With GGA-PBEsol, we obtain for AlSb in F-43m a unit cell volume (8 atoms) of 233.4 Å³. With GGA-PBEsol, we obtain for LiSr2CuO4 in P4/mmm a unit cell volume (Z = 1) of 102.9 Å³ and a volume per atom of 12.86 Å³. With rev-vdW-DF2, we obtain for WSTe in Amm2 a unit cell volume of 256.6 Å³ and a number of formula units Z of 4. Calculations on OsRuB4 in Pmm2 with r²SCAN yield a unit cell volume of 54.33 Å³, a number of atoms in the cell of 6 and a volume per atom of 9.055 Å³. With PET-OMAD-S (machine-learned potential), we obtain for anatase hafnium(IV) oxide in I41/amd a unit cell volume of 165.5 Å³, a number of atoms in the cell of 12 and a volume per atom of 13.79 Å³. With r²SCAN, we obtain for CsH4F5 in I-4 a unit cell volume (20 atoms) of 264.6 Å³. Calculations on VMo2 in I4/mmm with r²SCAN yield a unit cell volume (Z = 2) of 88.59 Å³. With GGA-PBE, we obtain for half-Heusler LuAuSn a unit cell volume of 295.5 Å³, a number of formula units Z of 4 and a volume per atom of 24.62 Å³. Calculations on Fe3Ni12Rh in P4/mmm with r²SCAN yield a unit cell volume (Z = 1) of 176.5 Å³ and a volume per atom of 11.03 Å³. Calculations on fergusonite lutetium orthoniobate in C2/c with HSE yield a unit cell volume (24 atoms) of 285.2 Å³. Calculations on TiNi15Al4 in P4/mmm with r²SCAN yield a unit cell volume (Z = 1) of 220.8 Å³. With HSEsol, we obtain for Na2TlTaTe4 in I-42m a unit cell volume (16 atoms) of 514.4 Å³ and a volume per atom of 32.15 Å³.